Computed values

According to hybrid DFT (HSE06), monoclinic GeSi3 in C2/m (in the SnSi3 lattice) has a calculated smallest direct gap of 1.284 eV.
According to r2SCAN0, orthorhombic Cd4HgSe2Te3 in Imm2 has a calculated smallest direct gap of 1.815 eV.
At the BLYP level, orthorhombic MgZn3STe3 in Amm2 (+2% uniaxial strain parallel to [100]) shows a calculated smallest direct gap of 0.574 eV.
At the DFT (LDA) level, trigonal CsKTeSe in P3m1 (+2.4% uniaxial strain parallel to [11-20]) (remark: doubtful: it relaxed to a cell whose proportions differ from the given one's by over 8%) shows a calculated smallest direct gap of 0.945 eV.
According to r2SCAN0, orthorhombic Sr2GeO4 in Ama2 has a calculated smallest direct gap of 6.050 eV.
At the hybrid DFT (HSE06) level, cubic MgTiRhTl in F-43m shows a calculated smallest direct gap of 1.509 eV.
According to HISS, trigonal HfZr2S2Se4 in P3m1 (at a pressure of 1.5 GPa) has a calculated smallest direct gap of 2.045 eV.
At the mTASK level, trigonal BSe in P-3m1 shows a calculated smallest direct gap of 3.873 eV.